Simulation summary

We ran r²SCAN+U on CaMn16O32 (Pm) and found that its unit cell volume (49 atoms) is 542.4 Å³.
We ran GFN1-xTB (tight binding) on ordered AgCl0.5Br0.5 (R-3m, rhombohedral) and found that its unit cell volume (hexagonal axes, 12 atoms) is 280.6 Å³.
We ran GGA-PBEsol on zirconium tungsten carbide (Zr2WC) (P63/mmc, hexagonal) and found that its unit cell volume (8 atoms) is 128.0 Å³.
We ran BLYP on LaHg2Al (Fm-3m) and found that its unit cell volume is 434.1 Å³ and its number of atoms in the cell is 16.
We ran PET-OMAD-S (machine-learned potential) on BaSrHgBi2 intermetallic (P3m1, trigonal) and found that its unit cell volume (Z = 1) is 180.7 Å³ and its volume per atom is 36.14 Å³.
We ran r²SCAN+U on Bi2FeO2F4 (Cmce) and found that its unit cell volume (Z = 4) is 478.4 Å³ and its volume per atom is 13.29 Å³.
We ran PET-OMat-S (machine-learned potential) on lithium tantalum niobium oxide (Li2TaNbO6) (R3, rhombohedral) and found that its unit cell volume (hexagonal axes) is 328.0 Å³ and its number of formula units Z is 3.
When cesium indium chloride (CsInCl3) (Fm-3m, cubic) is calculated with SCAN+rVV10, the unit cell volume (40 atoms) is 1294 Å³ and the volume per atom is 32.36 Å³.
When SrPbLa2CoTe2O12 (R3) is calculated with GGA-PBEsol, the unit cell volume (hexagonal axes) is 743.2 Å³ and the number of atoms in the cell is 57.
When GaAl3P3As (P3m1, trigonal) is calculated with r²SCAN+D3(BJ), the unit cell volume is 167.1 Å³ and the number of atoms in the cell is 8.
When RbLiMoO4 (P63) is calculated with TPSS, the unit cell volume (Z = 2) is 264.1 Å³.
When Pt (platinum) (Fm-3m, cubic) is calculated with BLYP, the unit cell volume is 66.52 Å³, the number of atoms in the cell is 4 and the volume per atom is 16.63 Å³.